Crystal & Symmetry & System & Theory & Remark & Result \\
\hline
BiScS3 & P21/m & Pb on Bi's site & r²SCAN+rVV10 with HSE06 band edges & further charges may be stable & acceptor ionization energy (0/-) 0.26 eV; charge-state transition level (0/-) under the CBM 1.55 eV \\
TiO2–La2O3–HfO2–SiO2 glass (61.5 mol% TiO2, 11.7 mol% La2O3, 15.6 mol% HfO2, 11.2 mol% SiO2) & - & - & r2SCAN & a learned potential made the glass & zero-frequency dielectric constant 23.020 \\
Ru4BaP12 & Im-3 & - & r2SCAN & - & elastic stiffness constant C11 291 GPa; elastic stiffness constant C12 99.9 GPa; elastic stiffness constant C44 111 GPa \\
Ba2Ca6Pt & Fm-3m & - & r2SCAN & - & mean imaginary dielectric constant ε₂ due to interband transitions at wavelengths of 800 to 2500 nm 27 \\